BaMg2Bi2 in P-3m1
functional: revPBE+D3(BJ)
remark: doubtful: the cell isn't fully relaxed
volume of the unit cell (5 atoms): 168.7 Å³

BiPr$_3$Cs$_4$S$_8$ in R$\bar{3}$m, rhombohedral
functional: r²SCAN+rVV10
unit cell volume (hexagonal axes): 1493 Å³
number of atoms in the cell: 48

Hg$_2$ThLi in Fm$\bar{3}$m, cubic
functional: r2SCAN
cell volume: 384.3 Å³
number of atoms in the cell: 16
volume per atom: 24.02 Å³

TaTi$_5$C$_3$ in C2/m, monoclinic
functional: r2SCAN
unit cell volume (72 atoms): 964.8 Å³

Ga$_8$Te$_2$Se$_3$S$_3$ in P3m1, trigonal
functional: PBE+D3(BJ)
unit cell volume (16 atoms): 394.6 Å³
volume per atom: 24.66 Å³

Zn$_2$CdMgTeSe$_3$ in Cm, monoclinic
functional: PET-MAD-S 1.6+D3(BJ) (machine-learned potential)
unit cell volume: 416.4 Å³
number of atoms in the cell: 16

GaAlSb2 in P3m1
functional: PET-OMAD-S (machine-learned potential)
conventional cell volume: 115.3 Å³
number of atoms in the cell: 4

Cu$_2$Ru$_4$NbTa in I4/mmm, tetragonal
functional: SevenNet-0 (machine-learned potential)
cell volume: 233.3 Å³
number of formula units Z: 2
volume per atom: 14.58 Å³

Au$_3$Ho in P6$_3$/mmc, hexagonal
functional: r2SCAN
unit cell volume: 157.3 Å³
number of atoms in the cell: 8

Mo$_2$NbTa$_4$ in Cmmm, orthorhombic
functional: OFR2
cell volume V (14 atoms): 245.2 Å³
volume per atom: 17.52 Å³

Au$_2$MgF$_{12}$ in C2/c, monoclinic
functional: r2SCAN
cell volume V: 779.4 Å³
number of atoms in the cell: 60

Sn$_2$Hf$_2$Te$_5$S$_3$ in P1, triclinic
functional: r²SCAN+D3(BJ)
conventional cell volume (12 atoms): 361.0 Å³

GaPd$_2$Ba in R$\bar{3}$m, rhombohedral
functional: PBEsol
volume of the unit cell (hexagonal axes): 273.7 Å³
number of atoms in the cell: 12
volume per atom: 22.81 Å³

Mn$_5$NaO$_8$ in Pmna, orthorhombic
functional: PBE+U
unit cell volume (Z = 2): 322.8 Å³

Ir4Al in I4/m
functional: r2SCAN
unit cell volume: 140.9 Å³
number of atoms in the cell: 10
volume per atom: 14.09 Å³

CuAuCs$_2$O$_2$ in C2/m, monoclinic
functional: r2SCAN
unit cell volume: 337.8 Å³
number of formula units Z: 2
volume per atom: 28.15 Å³

AlCr$_3$ZnMnSe$_8$ in R3m, rhombohedral
functional: MACE-MPA-0 (machine-learned potential)
conventional cell volume (hexagonal axes): 905.0 Å³
number of formula units Z: 3

CoIr$_2$ in C2/m, monoclinic
functional: PBEsol
cell volume V (12 atoms): 155.4 Å³

CoScGeC in Pmc2$_1$, orthorhombic
functional: HSE06
unit cell volume: 338.3 Å³
number of formula units Z: 6

AlCu in R-3m
functional: PBE
volume of the conventional unit cell (hexagonal axes): 82.40 Å³
number of atoms in the cell: 6

NbNi$_2$Ge$_2$ in I4/mmm, tetragonal
functional: PET-OMat-S (machine-learned potential)
cell volume V (Z = 2): 141.7 Å³
volume per atom: 14.17 Å³

Ti$_6$BP$_2$ in P$\bar{6}$2m, hexagonal
functional: r²SCAN+rVV10
volume of the unit cell: 124.9 Å³
number of formula units Z: 1

PbSi$_3$CGe$_3$ in P3m1, trigonal
functional: PET-OMAD-S (machine-learned potential)
cell volume: 163.7 Å³
number of formula units Z: 1

Al$_2$Ti$_4$CO in P$\bar{3}$m1, trigonal
functional: MACE-MPA-0 (machine-learned potential)
unit cell volume (8 atoms): 107.3 Å³

Pd$_2$Y$_2$O$_5$ in P4$_2$/m, tetragonal
functional: r2SCAN
volume of the unit cell (18 atoms): 224.2 Å³

Pd$_5$Fe in Cmmm, orthorhombic
functional: r2SCAN
unit cell volume: 175.4 Å³
number of formula units Z: 2

IrO2 in Pa-3
functional: r2SCAN
unit-cell volume (12 atoms): 116.5 Å³

SrIrCuZn in R3m
functional: PBEsol
unit-cell volume (hexagonal axes, Z = 3): 248.9 Å³

Ba2La2Se5 in Cmce
functional: r2SCAN
conventional cell volume: 1106 Å³
number of formula units Z: 4

Zn3CdS2SeTe in Cm
functional: r2SCAN
volume of the unit cell: 765.5 Å³
number of formula units Z: 4
volume per atom: 23.92 Å³

KSbS$_2$ in P2$_1$/c, monoclinic
functional: r²SCAN+rVV10
volume of the conventional unit cell (16 atoms): 476.3 Å³

UK$_2$OS$_3$ in Immm, orthorhombic
functional: r²SCAN+rVV10
cell volume V (Z = 2): 354.3 Å³